Computed values

[r2SCAN+rVV10] CuZnAuSnSe4 (I-4, #82): total magnetic moment = 0.00 μB per formula unit
[PBEsol] rock-salt titanium monoxide: total magnetic moment per formula unit = 0.00 μ_B
[r2SCAN+D4] ErSi2 (P6/mmm) (remark: another spin order may be lower): net magnetic moment = 2.76 μB per formula unit
[r2SCAN] Mn2Ti7Nb2N9 (I4/mmm): total magnetic moment per formula unit = 0.00 μB
[PBE] Mn2PCl (R-3m, #166): magnetic moment = 0.00 μB per formula unit
[PBE+U] Na2GdSi4 (Ima2, #46) (remark: another spin order may be lower): magnetic moment = 7.52 μB per formula unit
[r2SCAN] FeCo4Ni (P6/mmm, #191) (remark: another spin order may be lower): total spin moment per formula unit = 10.89 μB
[PBE+U] Sr3ScFeO6 (R-3c, #167): total magnetic moment per formula unit = 0.00 μ_B
[r2SCAN] Fe4CoSn (P4/mmm, #123) (remark: other calculations of this phase find no net moment): magnetic moment = 12.59 μB/formula unit
[r2SCAN] Sr2Fe3O5 (Cmmm, #65) (remark: another spin order may be lower): net magnetic moment = 11.39 μB per formula unit
[r2SCAN] SmRh3 (P63/mmc, #194) (remark: 4f moments left out): total spin moment per formula unit = 0.00 μB
[r2SCAN] Li12PtPa3Se16 (C2, #5) (remark: the magnetic order is undecided): net magnetic moment = 1.00 μB per formula unit
[r2SCAN+rVV10] Nb2VSe9 (P21/m, #11): net magnetic moment = 0.00 μB/formula unit
[r2SCAN] K2Se (potassium selenide) (Pnma, #62): net magnetic moment = 0.00 μB per formula unit
[PBE+U] Ir3NiO6 (Cmmm) (remark: another spin order may be lower): magnetic moment per formula unit = 1.77 μB
[r2SCAN] Ca2CoFe2N3 (Cmm2, #35): total spin moment = 0.00 μB per formula unit
[r2SCAN+U] GaRhZrO5 (Pbam, #55): magnetic moment per formula unit = 0.00 μB
[r2SCAN+rVV10] Sc2Cu (I4/mmm, #139): net magnetic moment = 0.00 μB per formula unit
[HSEsol] K2CuRhCl6 (P4/mnc, #128): net magnetic moment = 0.00 μB/formula unit
[optB86b-vdW] MoTeS (P-3m1, #164): total spin moment = 0.00 μB/formula unit
[HSEsol] Rb2AuGaCl6 (Fm-3m, #225): total spin moment per formula unit = 0.00 μB
[PBEsol] MgHfAs2 (R-3m): net moment per formula unit = 0.00 μB
[r2SCAN+rVV10] Cu3Mn2O6 (C2/m, #12): total magnetic moment per formula unit = 5.00 μB
[PBEsol] RuRhAl (Pmmm, #47): total spin moment = 0.50 μB per formula unit